First-principles data

| crystal | space group | system | theory | remark | result |
|---|---|---|---|---|---|
| GaAlB<sub>3</sub>N<sub>5</sub> | R3m | at 10 gigapascals | HSE06 | - | calculated direct band gap 4.854 eV |
| C<sub>26</sub>H<sub>24</sub>CuN<sub>6</sub>O<sub>6</sub> | P-1 | - | r2SCAN+rVV10 | - | m<sub>e</sub>* at 4° from b 42 m_0 |
| Ba2ZnGe2O7 | P-421m | electrons | r2SCAN + spin-orbit coupling | - | thermoelectric power at 600 K and a carrier density of 1e+18 cm⁻³ -464 uV/K; thermoelectric power at 600 K and a carrier density of 1e+19 cm⁻³ -270 uV/K; thermoelectric power at 600 K and a carrier density of 1e+20 cm⁻³ -105 uV/K |
| B-type Sc<sub>2</sub>O<sub>3</sub> | C2/m | electron carriers | r2SCAN + spin-orbit coupling | - | thermoelectric power at 600 K and a carrier density of 1e+18 cm⁻³ -737 uV/K; thermoelectric power at 600 K and a carrier density of 1e+19 cm⁻³ -539 uV/K; thermoelectric power at 600 K and a carrier density of 1e+20 cm⁻³ -343 uV/K; thermoelectric power at 600 K and a carrier density of 1e+21 cm⁻³ -163 uV/K |
| TaVGe | Imma | [100] axis strained uniaxially by -2.4% | r2SCAN+SOC | - | cell volume per atom 14.8 Å3/atom |
| Cu<sub>5</sub>BO<sub>3</sub>Se | P1 | - | r2SCAN+rVV10 | - | cell volume per atom 13.2 Å3/atom |
| glaserite-type Cs<sub>1.5</sub>Na<sub>0.5</sub>MoO<sub>4</sub> | - | - | r2SCAN | - | largest ω<sub>LO</sub> among the polar modes 930 cm-1 |
| GeAsSe | Pnna | +1.5% biaxial strain in the (001) plane | PET-MAD-S 1.6+D3(BJ) (machine-learned potential) | - | E<sub>strained</sub> − E<sub>unstrained</sub> 3.112 meV/atom; average of the two in-plane principal stresses (tension taken as positive) 1.272 GPa |
| Ga<sub>2</sub>AlAsTe<sub>3</sub> | Cm | - | PBEsol | - | calculated energy band gap 0.15 eV |
| amorphous Se<sub>49</sub>Ge<sub>28</sub>Si<sub>23</sub> | - | - | r2SCAN+rVV10 | a learned potential made the glass | isochoric specific heat capacity from harmonic phonons at 100 K 0.228 J/g·K; isochoric specific heat capacity from harmonic phonons at 150 K 0.283 J/g·K; isochoric specific heat capacity from harmonic phonons at 200 K 0.315 J/g·K; isochoric specific heat capacity from harmonic phonons at 250 K 0.334 J/g·K; isochoric specific heat capacity from harmonic phonons at 300 K 0.347 J/g·K; isochoric specific heat capacity from harmonic phonons at 400 K 0.360 J/g·K |
| Sn<sub>5</sub>Ge<sub>7</sub> | Cm | - | PBEsol+D3 | - | DOS within ~0.4 eV of E<sub>F</sub> 0.110 states/eV per atom |
| eta-carbide W<sub>3</sub>Co<sub>3</sub>C (100) surface | - | - | r2SCAN | - | γ<sub>surf</sub> 3.35 J/m2 |
| Sr<sub>3</sub>CaCu | Pm-3m | - | r2SCAN | - | small-sphere absorption in water over the 400–700 nm range 65 μm²/μm³; small-sphere absorption in water over the 700–1350 nm range 7.1 μm²/μm³ |
| Ti<sub>2</sub>Ru<sub>3</sub>Ga | P4/mmm | - | r2SCAN | - | Im ε<sub>inter</sub> at ħω = 3 eV 31; Im ε<sub>inter</sub> at ħω = 5 eV 13 |
| lead(001) coating on diplatinum silicide (100) | - | - | r2SCAN+rVV10 | - | work of separation 1.73 J/m2; W<sub>adh</sub> (upper limit 2 × metal surface energy) 0.93 J/m2; wetting angle 0 deg; film–substrate separation 2.25 angstrom |
| Cu<sub>2</sub>HgSiSe<sub>2</sub>S<sub>2</sub> | Fmm2 | - | r2SCAN | without LO-TO splitting | highest-frequency Γ mode without LO–TO splitting 465 cm-1 |
| As2Se3 | P-1 | As vacancy, site 2i at 0.06 0.13 0.16 | r2SCAN+rVV10 with HSE06 band edges | further charges may be stable; From another starting structure this defect rearranged the whole cell, so a lower form exists, its energies are upper limits, and its levels may be wrong | trap level E<sub>t</sub> − E<sub>v</sub> (+1/0) 0.50 eV; donor ionization energy (+1/0) 1.40 eV; acceptor ionization energy (0/-1) 0.59 eV; trap depth E<sub>c</sub> − E<sub>t</sub> (0/-1) 1.31 eV; trap level E<sub>t</sub> − E<sub>v</sub> (-1/-3) 1.69 eV; trap depth E<sub>c</sub> − E<sub>t</sub> (-1/-3) 0.21 eV |
| MgInF<sub>3</sub> | C2/m | mobile holes (h⁺) | HSE06 + spin-orbit coupling | - | thermoelectric power at 600 K and a carrier density of 1e+18 cm⁻³ 727 uV/K; thermoelectric power at 600 K and a carrier density of 1e+19 cm⁻³ 529 uV/K; thermoelectric power at 600 K and a carrier density of 1e+20 cm⁻³ 332 uV/K |
| TaNb<sub>2</sub>Ru<sub>5</sub>B<sub>2</sub> | P4/mbm | - | r2SCAN | - | plasma energy ħω_p 2.71 eV; root-mean-square Fermi velocity 4.33 ×10⁵ m/s; figure of merit ρ<sub>0λ</sub> 32.0 ×10⁻¹⁶ Ω m²; ħω_p,min 1.20 eV; ω<sub>p</sub>,max 4.37 eV; product of resistivity and electron mean free path along the most favourable axis 13.7 ×10⁻¹⁶ Ω m² |
| C<sub>9</sub>H<sub>12</sub>ClN<sub>3</sub>O<sub>3</sub>Zn | P-1 | - | r2SCAN+rVV10 | - | Zn–O nearest-neighbor distance 1.99 angstrom; H–Cl nearest-neighbor distance 2.10 angstrom |
| Mo2N | I41/amd | dilute O solute on N's site | r2SCAN | with a chemical potential of -1.09 eV for the replaced atom | solution energy E<sub>sol</sub> (elemental solute reference) -1.88 eV |
| Ag<sub>3</sub>Au<sub>2</sub>Bi<sub>2</sub> | C2/m | - | r2SCAN | - | unscreened Drude plasma energy 4.76 eV; lowest unscreened intraband plasma energy over electric-field directions 4.35 eV; ħω of the lowest plasmon 10.23 eV; plasmonic figure of merit −ε′/ε″ at 633 nm 0.51; solar absorptance at zero transmittance 32 %; T<sub>vis</sub> of a 10 nm film 20 % |
| C<sub>11</sub>H<sub>12</sub>O<sub>4</sub> | Cc | - | r2SCAN+rVV10 shifted to the HSE06 gap | - | refractive index extrapolated to infinite wavelength 1.72; optical dielectric constant 2.97; RI at 589 nm 1.76; birefringence in the long-wavelength limit 0.260; 589 nm birefringence 0.295; Abbe coefficient 27 |
| pyrite-type RhSe<sub>2</sub> | Pa-3 | - | vdW-DF-cx | - | net magnetization 0.00 μ_B/atom |